{"compound": "SrNiP", "space_group": "#194", "method": "DFT (r2SCAN)", "resistivity ρ at 300 K [uOhm cm]": 19.6}
{"compound": "PtTe", "space_group": "P63/mmc", "method": "vdW-DF-cx", "calculated band gap [eV]": 0.00, "experimental value": "PtTe (orthorhombic): band gap 0 eV (a metal, no gap)"}
{"compound": "LaLu5RhAg3", "space_group": "#99", "method": "DFT (r2SCAN)", "net magnetic moment μ [μ_B/atom]": 0.00}
{"compound": "Li2NdCd", "space_group": "#225", "method": "DFT (r2SCAN)", "remark": "4f moments left out", "net magnetic moment μ [μ_B/atom]": 0.00}
{"compound": "BaAuH", "space_group": "P4/nmm", "method": "r²SCAN+rVV10", "highest zone-centre vibrational wavenumber excluding the longitudinal-optical (LO) shift [cm⁻¹]": 843, "frequency of the most intense IR-active mode [cm⁻¹]": 843, "relative contribution of the strongest band to the total infrared intensity [%]": 57, "IR intensity of the strongest mode [km/mol per formula unit]": 3064, "ΣI_IR/V (all modes) [km/mol per Å³]": 75.42}
{"compound": "NbRuSi", "space_group": "#216", "method": "DFT (r2SCAN)", "average DOS within approximately ±0.2 eV of the Fermi level [states/eV per atom]": 1.173, "Fermi-surface average of v_F [10⁵ m/s]": 3.232, "G_VRH [GPa]": 55.80, "VRH-averaged elastic modulus E [GPa]": 152.8, "stiffness matrix element C11 [GPa]": 250.0, "stiffness matrix element C12 [GPa]": 167.8}
{"compound": "ordered Cs0.5Na0.5O", "space_group": "#194", "method": "r²SCAN, of the electrons alone, at long wavelengths", "refractive index (RI)": 1.703, "optical anisotropy Δn": 0.193}
{"compound": "SeOBr2", "space_group": "P212121", "method": "r²SCAN+D4", "calculated band gap [eV]": 2.70}